First-principles data

crystal  symmetry  method  result
Fe6NbGe6  P6/mmm, No. 191  r2SCAN  (ρλ)_max (worst transport axis) 26.2 ×10⁻¹⁶ Ω m²
Au3AgMg4  R-3m, No. 166  r2SCAN  (ρλ)_max (worst transport axis) 11.3 ×10⁻¹⁶ Ω m²
Ga5In  P4/mmm, No. 123  r2SCAN  (ρλ)_max (worst transport axis) 7.90 ×10⁻¹⁶ Ω m²
BiNi5Sc12  Immm, No. 71  r2SCAN  (ρλ)_max (worst transport axis) 43.2 ×10⁻¹⁶ Ω m²; charge-current spin polarization P_j -3 %
FeY3  Cmcm, No. 63  r2SCAN  (ρλ)_max (worst transport axis) 70.5 ×10⁻¹⁶ Ω m²
PdRhLaCa  Amm2, No. 38  r2SCAN  (ρλ)_max (worst transport axis) 110 ×10⁻¹⁶ Ω m²
SnIn2Ag8  C2/m, No. 12  r2SCAN  (ρλ)_max (worst transport axis) 13.0 ×10⁻¹⁶ Ω m²
Hf2TiRh5  Pbam  r2SCAN  (ρλ)_max (worst transport axis) 21.9 ×10⁻¹⁶ Ω m²
V2NbSe6  C2/m, No. 12  r²SCAN+rVV10  (ρλ)_max (worst transport axis) 501 ×10⁻¹⁶ Ω m²; charge-current spin polarization P_j -51 %
AuAgTe2  C2/m, No. 12  r²SCAN+rVV10  (ρλ)_max (worst transport axis) 34.7 ×10⁻¹⁶ Ω m²
GaPdSrGe2  I-4m2, No. 119  r2SCAN  (ρλ)_max (worst transport axis) 25.6 ×10⁻¹⁶ Ω m²
Ga2Pd8Te  Immm, No. 71  r2SCAN  (ρλ)_max (worst transport axis) 17.9 ×10⁻¹⁶ Ω m²
Ni4MgLa2Si3  P-4m2, No. 115  r2SCAN  (ρλ)_max (worst transport axis) 30.1 ×10⁻¹⁶ Ω m²
In2Rh4LaCa  P-6m2, No. 187  r2SCAN  (ρλ)_max (worst transport axis) 25.0 ×10⁻¹⁶ Ω m²
Np3PaRb4Te8  R-3m, No. 166  r²SCAN+rVV10  (ρλ)_max (worst transport axis) 306 ×10⁻¹⁶ Ω m²; charge-current spin polarization P_j 100 %
Mo2N3  Cm, No. 8  r2SCAN  (ρλ)_max (worst transport axis) 283 ×10⁻¹⁶ Ω m²
CoSn2  Cmce  r2SCAN  (ρλ)_max (worst transport axis) 89.8 ×10⁻¹⁶ Ω m²
Zn4Ca2Ba  Immm, No. 71  r2SCAN  (ρλ)_max (worst transport axis) 21.9 ×10⁻¹⁶ Ω m²
In2MgLa4  R-3m, No. 166  r2SCAN  (ρλ)_max (worst transport axis) 118 ×10⁻¹⁶ Ω m²
MnAgTe2  P21/m, No. 11  r²SCAN+rVV10  (ρλ)_max (worst transport axis) 42.1 ×10⁻¹⁶ Ω m²; charge-current spin polarization P_j 100 %
ScY3  Pmmn, No. 59  r2SCAN  (ρλ)_max (worst transport axis) 32.0 ×10⁻¹⁶ Ω m²; charge-current spin polarization P_j -1 %
Hf6FeAl2  P-62m  r2SCAN  (ρλ)_max (worst transport axis) 39.6 ×10⁻¹⁶ Ω m²
PdMo2Hf3  Cmmm, No. 65  r2SCAN  (ρλ)_max (worst transport axis) 11.1 ×10⁻¹⁶ Ω m²
InNi2Ho4Ge4  C2/m, No. 12  r2SCAN  (ρλ)_max (worst transport axis) 42.8 ×10⁻¹⁶ Ω m²
Ni5Mg6  Immm, No. 71  r2SCAN  (ρλ)_max (worst transport axis) 25.5 ×10⁻¹⁶ Ω m²
GaRh5Mg2B2  P4/mbm, No. 127  r2SCAN  (ρλ)_max (worst transport axis) 26.4 ×10⁻¹⁶ Ω m²
Ir5Rh4  Immm, No. 71  r2SCAN  (ρλ)_max (worst transport axis) 5.04 ×10⁻¹⁶ Ω m²
MgLaBa2  P4mm, No. 99  r2SCAN  (ρλ)_max (worst transport axis) 122 ×10⁻¹⁶ Ω m²; charge-current spin polarization P_j 14 %
FeB-type NiY  Pnma, No. 62  r2SCAN  (ρλ)_max (worst transport axis) 25.1 ×10⁻¹⁶ Ω m²
Nb2Ni9Cu  P4/mmm  r2SCAN  (ρλ)_max (worst transport axis) 35.7 ×10⁻¹⁶ Ω m²; charge-current spin polarization P_j -7 %
Pd2Cu2AgAu2  C2/m  r2SCAN  (ρλ)_max (worst transport axis) 14.9 ×10⁻¹⁶ Ω m²
PrRhSn  P-62m  r2SCAN  (ρλ)_max (worst transport axis) 24.4 ×10⁻¹⁶ Ω m²